Calculated properties

Compound, Symmetry, Method, Result
C₅H₃Ag₂N₃O₅, P2₁/c, r2SCAN+rVV10, ΔE_hull 451 meV atom⁻¹; energy of cohesion 4.73 eV per atom; mass density 3.48 g cm⁻³
Cs2NiCl6, Fm-3m, r2SCAN+U+rVV10, ΔE_hull 89 meV atom⁻¹; mass density 3.53 g cm⁻³